| Compound | Symmetry | measured | Method | Remark | Formation energy [eV per atom] |
|---|---|---|---|---|---|
| Ni2OTi4 | Fd-3m, cubic | - | revPBE+D3 | - | -1.08 |
| Al4InN5 | P21, monoclinic | - | r2SCAN+rVV10 | - | -1.36 |
| C8H8Br2N2OSTe | P-1 | - | r2SCAN+rVV10 | - | -0.01 |
| Cd3S5Zn2 | I-4m2, tetragonal | - | PET-OMAD-S (machine-learned potential) | - | -0.70 |
| Ti4NbIn3 | P4/mmm | - | r2SCAN+rVV10 | - | -0.26 |
| rock-salt MnO | Fm-3m, cubic | formation enthalpy = -385.1 kJ/mol (cubic, 298 K) | PBE+U | - | -1.99 |
| C4TaTiW2 | P2/m, monoclinic | - | DFT-PBEsol | - | -0.40 |
| Sc4NiRh3 | P4/mmm | - | DFT-r2SCAN | - | -0.92 |
| Ca2MnN3 | P-1, triclinic | - | DFT-r2SCAN | - | -0.98 |
| Au2Si3Sr2Zn3 | C2, monoclinic | - | DFT-PBEsol | - | -0.39 |
| AlGaMgSe2Te2 | P1, triclinic | - | MS2 | doubtful: it includes the strain energy of another functional's geometry | -0.75 |
| S4TaW | P-6m2, hexagonal | - | HSE06+D3(BJ) | doubtful: it includes the strain energy of another functional's geometry | -1.09 |
| Al3MnTi2 | P63/mmc, hexagonal | - | DFT-r2SCAN | - | -0.39 |
| Cr3BeN | Cmcm | - | DFT-r2SCAN | - | -0.23 |
| ErPdSb | F-43m, cubic | - | PBE+D3 | - | -1.11 |
| AuInTe2 | I-42m, tetragonal | - | r2SCAN+rVV10 | - | -0.28 |
| Mg3Se7Zn4 | R3, rhombohedral | - | DFT-r2SCAN | - | -1.10 |
| Ge8S12Sn | P312, trigonal | - | DFT-r2SCAN | - | -0.27 |
| AlGa3SeTe5 | Cm, monoclinic | - | PET-OMat-S (machine-learned potential) | - | -0.39 |
| AgCa3O4 | Pm-3m, cubic | - | DFT-r2SCAN | - | -2.47 |
| KTlTe | Pnma | - | r2SCAN+rVV10 | - | -0.78 |
| Ti4Co4Ge7 | I4/mmm | - | DFT-r2SCAN | - | -0.44 |
| AlCu2FeO5 | Pna21, orthorhombic | - | r2SCAN+U | - | -1.71 |
| Ca2PdPt3Sb4 | P-4m2, tetragonal | - | DFT-r2SCAN | - | -0.78 |